First-principles data

## CsSnVBr6 (space group P312)
r2SCAN+U+rVV10 results
energy above the convex hull: 90 meV per atom
ρ: 3.80 g/cm3
SOC-corrected formation energy: -1.176 eV atom⁻¹

## Rb3(B12H12)At (space group R-3m)
r2SCAN results
energy above the convex hull: 6 meV per atom
ρ: 2.74 g/cm3
SOC-corrected formation energy: -0.482 eV atom⁻¹

## TlHgCoCl5 (space group C2/c)
r2SCAN+U+rVV10 results
energy above the convex hull: 51 meV per atom
ρ: 4.92 g/cm3
SOC-corrected formation energy: -0.915 eV atom⁻¹

## PaSn2Br8 (space group C2/m, No. 12)
r2SCAN+rVV10 results
energy above the convex hull: 60 meV per atom
cohesion energy: 3.49 eV atom⁻¹
ρ: 4.75 g/cm3
SOC-corrected formation energy: -1.154 eV atom⁻¹

## ZnGeN2 (zinc germanium dinitride) (space group I-42d, No. 122)
r2SCAN results
energy above the convex hull: 6 meV per atom
cohesion energy: 4.06 eV atom⁻¹
ρ: 6.09 g/cm3

## Y5AgGa2 (space group I4/mcm)
r2SCAN results
energy above the convex hull: 24 meV per atom
cohesion energy: 4.11 eV atom⁻¹
ρ: 5.46 g/cm3

## RbIrIO6 (space group P312, No. 149)
r2SCAN results
energy above the convex hull: 62 meV per atom
cohesion energy: 3.72 eV atom⁻¹
ρ: 5.52 g/cm3
SOC-corrected formation energy: -0.817 eV atom⁻¹

## Na4BaSb2 (space group R-3m)
r2SCAN+rVV10 results
energy above the convex hull: 13 meV per atom
cohesion energy: 2.53 eV atom⁻¹
ρ: 3.61 g/cm3
SOC-corrected formation energy: -0.765 eV atom⁻¹

## C13H12CrO5 (space group P-1)
r2SCAN+rVV10 results
energy above the convex hull: 305 meV per atom
cohesion energy: 5.03 eV atom⁻¹
ρ: 1.70 g/cm3

## Bi2FeInO6 (space group R3, No. 146)
r2SCAN+U results
energy above the convex hull: 38 meV per atom
ρ: 8.39 g/cm3
SOC-corrected formation energy: -1.465 eV atom⁻¹

## Tl2PbMnBr6 (space group R-3, No. 148)
r2SCAN+U+rVV10 results
energy above the convex hull: 54 meV per atom
ρ: 5.79 g/cm3
SOC-corrected formation energy: -0.976 eV atom⁻¹

## CaCu3Fe2Sb2O12 (space group Pn-3, No. 201)
r2SCAN+U results
energy above the convex hull: 21 meV per atom
ρ: 6.11 g/cm3
SOC-corrected formation energy: -1.630 eV atom⁻¹

## C8H12N6O6 (space group P21/c)
r2SCAN+rVV10 results
energy above the convex hull: 143 meV per atom
cohesion energy: 4.74 eV atom⁻¹
ρ: 1.70 g/cm3

## AlV2F9 (space group P-3m1, No. 164)
r2SCAN+U results
energy above the convex hull: 24 meV per atom
ρ: 3.07 g/cm3

## Li2TlBi (space group Fm-3m)
r2SCAN results
energy above the convex hull: 12 meV per atom
cohesion energy: 2.30 eV atom⁻¹
ρ: 7.75 g/cm3
SOC-corrected formation energy: -0.401 eV atom⁻¹

## Na3Ni2ScO6 (space group C2/m, No. 12)
r2SCAN+U results
energy above the convex hull: 39 meV per atom
ρ: 4.33 g/cm3

## C13H12ClNO2 (space group P-1, No. 2)
r2SCAN+rVV10 results
energy above the convex hull: 226 meV per atom
cohesion energy: 5.01 eV atom⁻¹
ρ: 1.51 g/cm3

## LaPdBi (space group F-43m)
r2SCAN+rVV10 results
energy above the convex hull: 0.0 meV per atom
cohesion energy: 4.83 eV atom⁻¹
ρ: 9.23 g/cm3
SOC-corrected formation energy: -1.068 eV atom⁻¹

## Ba3Sb2 (tribarium diantimonide) (space group I-42d, No. 122)
r2SCAN+rVV10 results
energy above the convex hull: 0.0 meV per atom
cohesion energy: 3.75 eV atom⁻¹
ρ: 5.01 g/cm3
SOC-corrected formation energy: -1.300 eV atom⁻¹
experimental value: Ba3Sb2 (phase not stated): formation enthalpy = -175 kcal/mol (298 K)

## mackinawite (iron monosulfide)
r2SCAN+rVV10 results
energy above the convex hull: 0.0 meV per atom
cohesion energy: 4.53 eV atom⁻¹
ρ: 3.97 g/cm3
experimental value: density = 4.3 g/cm³ (mackinawite, natural mineral, minor Ni, calculated from X-ray cell); FeS (phase not stated): cohesive energy = 792 kJ/mol, or 4.1 eV per atom (heats of formation)

## NaLiRhF5 (space group C2/c, No. 15)
r2SCAN results
energy above the convex hull: 15 meV per atom
cohesion energy: 4.04 eV atom⁻¹
ρ: 3.84 g/cm3

## KPH2S4 (space group I222)
r2SCAN results
energy above the convex hull: 57 meV per atom
cohesion energy: 3.09 eV atom⁻¹
ρ: 2.06 g/cm3

## RbKSiSe2S (space group C2/m, No. 12)
r2SCAN+rVV10 results
energy above the convex hull: 6 meV per atom
cohesion energy: 3.71 eV atom⁻¹
ρ: 3.11 g/cm3

## Ba6BiSb2P (space group P2_1/c, No. 14)
r2SCAN+rVV10 results
energy above the convex hull: 67 meV per atom
cohesion energy: 3.70 eV atom⁻¹
ρ: 4.79 g/cm3
SOC-corrected formation energy: -1.195 eV atom⁻¹